{"compound": "rhombohedral SrSn3S4", "space_group": "R3", "method": "r²SCAN", "volume of the conventional unit cell (hexagonal axes) [Å³]": 654.5, "number of formula units Z": 3}
{"compound": "orthorhombic Tl3InCl4", "space_group": "Pmm2", "method": "r2SCAN+rVV10", "unit cell volume [Å³]": 233.6, "number of formula units Z": 1, "volume per atom [Å³]": 29.20}
{"compound": "monoclinic WMoGeSi3", "space_group": "Cm", "method": "PBE", "unit-cell volume [Å³]": 170.4, "number of atoms in the cell": 12}
{"compound": "cubic MgMn3S4", "space_group": "Pm-3m", "method": "r²SCAN", "volume of the unit cell (8 atoms) [Å³]": 138.8}
{"compound": "orthorhombic NaCo2O4", "space_group": "Pmm2", "method": "r2SCAN+U", "cell volume [Å³]": 149.7, "number of atoms in the cell": 14, "volume per atom [Å³]": 10.69}
{"compound": "trigonal (NH4)6Sb4(SO4)3F12", "space_group": "P3", "method": "PBE0", "remark": "it relaxed far from the starting structure", "cell volume (183 atoms) [Å³]": 1993, "volume per atom [Å³]": 10.89}
{"compound": "hexagonal Be3Al4N6", "space_group": "P63/mmc", "method": "HSE06", "volume of the conventional unit cell [Å³]": 235.0, "number of formula units Z": 2}
{"compound": "InAlN2", "space_group": "P3m1", "method": "PBE", "unit-cell volume [Å³]": 159.2, "number of atoms in the cell": 12, "volume per atom [Å³]": 13.27}
{"compound": "monoclinic HgZn5Te6", "space_group": "Pm", "method": "r²SCAN", "cell volume V (Z = 1) [Å³]": 355.6}
{"compound": "trigonal SbSeBr", "space_group": "P3m1", "method": "rev-vdW-DF2", "volume of the unit cell [Å³]": 89.41, "number of formula units Z": 1}
{"compound": "orthorhombic MgCr2Ni4Ge6", "space_group": "Cmmm", "method": "PBE", "cell volume V [Å³]": 366.6, "number of formula units Z": 2}
{"compound": "tetragonal SnSi3", "space_group": "P-4m2", "method": "LDA", "cell volume [Å³]": 91.45, "number of formula units Z": 1, "volume per atom [Å³]": 22.86}